Simulation summary

AgIn2AsS2 (I-4m2, tetragonal); r²SCAN+rVV10; elastic constant (C11) 97.4 GPa; elastic constant (C12) 35.9 GPa; elastic constant (C13) 52.7 GPa; elastic constant (C33) 73.6 GPa; elastic constant (C44) 19.9 GPa; elastic constant (C66) 10.8 GPa
BaDyCuTe3 (Cmcm); r²SCAN+rVV10; volume 31 Å³/atom
VO(SeO3) (P21/c); r²SCAN+U; formation energy -1.7 eV/atom
GaAl3P3Sb (Amm2, orthorhombic); MACE-MPA-0 (machine-learned potential); lowest optical phonon at the zone centre (negative if imaginary) 63.88 cm⁻¹
WGa2 (Cmcm, orthorhombic), on the lattice of WAl2; r²SCAN; lowest optical phonon at the zone centre (negative if imaginary) 103.7 cm⁻¹
terbium/zinc oxide (10-10) interface; r²SCAN; interface energy -9.63 J/m²
RhPtCu3 (C2/m, monoclinic); r²SCAN; states at the Fermi level 0.61 per eV per atom
Zr2TaMoC4 (R3m, rhombohedral); HSE; density of states within about 0.2 eV of the Fermi level 0.247 states/eV per atom
ML molybdenum disulfide in contact with cobalt(10-10); r²SCAN+rVV10 with HSE06 band edges (remark: this method failed a lab check: a barrier's change between two contacts, against spectra); electron barrier 0.706 eV; hole barrier 1.37 eV
dimolybdenum boride (101) [I4/mcm]/gadolinium aluminate (001) [Pnma]; r²SCAN+rVV10; shortest distance across 2.18 Å; interface dipole 0.357 eV
RhAl (P213, cubic); PET-OMAD-S (machine-learned potential); bulk modulus 178 GPa
Ba3SrCa2Te6 (C2/m); r²SCAN+rVV10; elastic constant (C46) -5.3 GPa
CsK2BiCl6 (C2/c, monoclinic); r²SCAN+rVV10; electrons per atom (filled shells, Cs 5p) 6.0; band centre from the valence band top (filled shells, Cs 5p) -6.37 eV; electrons per atom (filled shells, K 3p) 6.0; band centre from the valence band top (filled shells, K 3p) -11.92 eV; electrons per atom (filled shells, Bi 6s) 2.0; band centre from the valence band top (filled shells, Bi 6s) -8.71 eV
inverse spinel NiFe2O4 (Imma, orthorhombic), on the r2SCAN+U structure; RPA; bulk modulus 187 GPa; vs lab value: NiFe2O4 (Fd-3m): bulk modulus = 198.2 GPa
Cs4CdP2 (R-3m, rhombohedral); r²SCAN+rVV10; volume 44 Å³/atom
Ca2TaN3 (C2/c); PET-OMat-S+D3(BJ) (machine-learned potential); lowest optical phonon at the zone centre (negative if imaginary) 104.1 cm⁻¹